Calculations on MnGeSi2N5 (P2_1/m, monoclinic) with r2SCAN+rVV10 yield a net moment of 0.00 μB per formula unit. Calculations on V3Ag (Cmmm, orthorhombic) with r²SCAN yield a net moment of 0.00 μB per formula unit. With HSEsol, we obtain for spinel ZnCr2Se4 a net moment of 6.00 μB per formula unit. With LAK, we obtain for Sr2FeTaO6 (P4/mmm, tetragonal) (remark: other calculations of this phase find no net moment) a net moment of 4.89 μB per formula unit. Calculations on AsSe2 (C2, monoclinic) with r2SCAN+rVV10 yield a net moment of 0.00 μB per formula unit. With r²SCAN, we obtain for Li2ScBe3Si3 (P-6m2, hexagonal) a net moment of 0.00 μB per formula unit. With r²SCAN, we obtain for FeCo2NiB4 (Pmm2, orthorhombic) a net moment of 1.06 μB per formula unit. With r²SCAN, we obtain for PdSnS (P2_13, cubic) a net moment of 0.00 μB per formula unit. With HSE06, we obtain for KNaMg2F6 (Fm-3m) a net moment of 0.00 μB per formula unit. With r²SCAN, we obtain for Mo5InB5 (I-4m2, tetragonal) a net moment of 0.00 μB per formula unit. With vdW-DF-C09, we obtain for Cs2MoCl4IBr (I4mm) (remark: another spin order may be lower) a net moment of 2.00 μB per formula unit. Calculations on YFeGe2O7 (C2/m, monoclinic) with r2SCAN+U yield a net moment of 0.00 μB per formula unit. With r²SCAN, we obtain for Ti3Te3S (P2_1/m, monoclinic) a net moment of 0.97 μB per formula unit. With r2SCANh, we obtain for ErBiO3 (R3c) (remark: 4f moments left out) a net moment of 0.00 μB per formula unit. Calculations on ilmenite NiTiO3 (R-3) with LDA (remark: in its own antiferromagnetic order) yield a net moment of 0.00 μB per formula unit. With r²SCAN, we obtain for BaSrRu2O6 (P6_3/mmc, hexagonal) a net moment of 0.00 μB per formula unit. With r²SCAN, we obtain for ZnHf2N3 (R3m, rhombohedral) a net moment of 0.00 μB per formula unit. Calculations on PtFe (Pm-3m, cubic) with r2SCAN+rVV10 (remark: not the ground state) yield a net moment of 3.65 μB per formula unit. Calculations on Na4Tl15Te20 (C2, monoclinic) with r2SCAN+rVV10 yield a net moment of 0.00 μB per formula unit. Calculations on iron(II) fluoride (P4_2/mnm, tetragonal) with HSEsol yield a net moment of 0.00 μB per formula unit. With HSE12s, we obtain for MgBeMn2Te4 (R3m) (remark: not the ground state) a net moment of 10.0 μB per formula unit. With r2SCAN+U+rVV10, we obtain for K2MnCrCl6 (I4/m, tetragonal) a net moment of 0.00 μB per formula unit. With r²SCAN, we obtain for Mn2TiGe (Fm-3m) a net moment of 4.81 μB per formula unit. With r²SCAN, we obtain for LaCuS2 (P2_1/c, monoclinic) a net moment of 0.00 μB per formula unit. With MS-B86bl, we obtain for V2CrTe6 (C2/m, monoclinic) a net moment of 5.16 μB per formula unit. Calculations on RhAsO4 (Cmcm, orthorhombic) with r²SCAN yield a net moment of 0.00 μB per formula unit. Calculations on CuPS3 (P42/mnm) with HSE06 yield a net moment of 0.00 μB per formula unit. With r²SCAN, we obtain for La2Co3RuAs4 (P-4m2, tetragonal) a net moment of 0.00 μB per formula unit. Calculations on GaAlTe2 (I4/mcm, tetragonal) with r²SCAN yield a net moment of 0.00 μB per formula unit. With r²SCAN, we obtain for Hf7AgGa2 (P4/mmm, tetragonal) a net moment of 0.00 μB per formula unit. With r²SCAN, we obtain for KLu2AgS4 (R3m, rhombohedral) a net moment of 0.00 μB per formula unit. With r2SCAN+rVV10, we obtain for Cs3FeBr5 (I4/mcm) (remark: the magnetic order is undecided) a net moment of 4.00 μB per formula unit.